First-principles data

## orthorhombic RuAg (Pmma)
r2SCAN meta-GGA results
DOS near E_F (about ±0.2 eV): 0.910 states/eV per atom
Fermi velocity averaged over the Fermi surface: 3.281 10⁵ m/s
isotropically averaged Drude plasma energy: 4.809 eV
directionally averaged resistivity–mean free path product: 9.500 10⁻¹⁶ Ω m²

## rhombohedral ScMoO2 (R-3m), (10-10) surface, film thickness 4.4 Å
rMS-RPBEl results
remark: doubtful
DOS near E_F (about ±0.2 eV): 0.267 states/eV per atom

## orthorhombic TiFeB2 (Amm2)
optB88-vdW results
DOS near E_F (about ±0.2 eV): 0.471 states/eV per atom
Fermi velocity averaged over the Fermi surface: 2.645 10⁵ m/s
spin polarization near E_F: 21.65 %
highest spin moment of any atom: 1.611 μ_B

## rhombohedral Ta5CN4 (R-3m)
DFT-LDA results
remark: doubtful
DOS near E_F (about ±0.2 eV): 0.409 states/eV per atom